{"compound": "Heusler Co2FeIn", "space_group": "Fm-3m", "method": "r²SCAN+SOC", "net magnetic moment [μB per formula unit]": 5.46}
{"compound": "CrF3", "space_group": "R-3c, no. 167", "method": "HISS", "remark": "other calculations of this phase find no net moment", "net magnetic moment [μB per formula unit]": 3.0}
{"compound": "L12-ordered NiPt3", "method": "rev-vdW-DF2", "remark": "other calculations of this phase find no net moment", "net magnetic moment [μB per formula unit]": 1.00}
{"compound": "Y2ThN", "space_group": "Immm, no. 71", "method": "r²SCAN+rVV10", "remark": "the magnetic order is undecided", "net magnetic moment [μB per formula unit]": 0.59}
{"compound": "Cs2NaLi4SbTe2", "space_group": "I4/mmm, no. 139", "method": "HSE06+D3", "net magnetic moment [μB per formula unit]": 0.00}
{"compound": "Mg2ZnP2", "space_group": "P21/m, no. 11", "method": "LAK", "net magnetic moment [μB per formula unit]": 0.00}
{"compound": "Hf4MnCu", "space_group": "P4/mmm", "method": "LDA", "net magnetic moment [μB per formula unit]": 0.24}
{"compound": "Fe6CoGa", "space_group": "P4/mmm", "method": "r2SCAN", "net magnetic moment [μB per formula unit]": 17.73}
{"compound": "La5InN4", "space_group": "Cmmm, no. 65", "method": "PBE", "net magnetic moment [μB per formula unit]": 0.00}
{"compound": "TlCdF3", "space_group": "Amm2, no. 38", "method": "r2SCAN", "net magnetic moment [μB per formula unit]": 0.00}
{"compound": "Ba24OsV7O40", "space_group": "I-4m2, no. 119", "method": "r²SCAN+U", "remark": "the magnetic order is undecided", "net magnetic moment [μB per formula unit]": 7.00}
{"compound": "Fe5Co3", "space_group": "Cmmm, no. 65", "method": "r2SCAN", "net magnetic moment [μB per formula unit]": 19.1}
{"compound": "Zn3FeO4", "space_group": "Pmn21, no. 31", "method": "r²SCAN+U", "net magnetic moment [μB per formula unit]": 0.00}
{"compound": "Mo3Co2Ni", "space_group": "P-6m2, no. 187", "method": "HSE06", "remark": "another spin order may be lower", "net magnetic moment [μB per formula unit]": 3.21}
{"compound": "AlAsO4", "space_group": "P-62c, no. 190", "method": "r²SCAN+rVV10", "net magnetic moment [μB per formula unit]": 0.00}
{"compound": "Cs6Mn3Cl14", "space_group": "P3", "method": "r²SCAN+U+rVV10", "remark": "the magnetic order is undecided", "net magnetic moment [μB per formula unit]": 13.00}
{"compound": "BaPt", "space_group": "Pm-3m, no. 221", "method": "PBE", "net magnetic moment [μB per formula unit]": 0.00}
{"compound": "K4Pu3SbTe8", "space_group": "R-3m, no. 166", "method": "r²SCAN+rVV10", "net magnetic moment [μB per formula unit]": 15.00}
{"compound": "GeOsSe", "space_group": "P21/c, no. 14", "method": "r²SCAN+rVV10", "net magnetic moment [μB per formula unit]": 0.00}
{"compound": "CrMoPt8", "space_group": "P4/m, no. 83", "method": "PBEsol", "remark": "another spin order may be lower", "net magnetic moment [μB per formula unit]": 1.43}
{"compound": "ZnMn2MoO6", "space_group": "R3, no. 146", "method": "r²SCAN+U", "net magnetic moment [μB per formula unit]": 0.00}
{"compound": "NpI2Cl3", "space_group": "Imm2, no. 44", "method": "r²SCAN+rVV10", "net magnetic moment [μB per formula unit]": 0.00}
{"compound": "WMo2Fe2P5", "space_group": "P-6m2, no. 187", "method": "r2SCAN", "remark": "the magnetic order is undecided", "net magnetic moment [μB per formula unit]": 0.00}
{"compound": "Nb5CoGa2", "space_group": "I4/mcm, no. 140", "method": "r2SCAN", "net magnetic moment [μB per formula unit]": 0.00}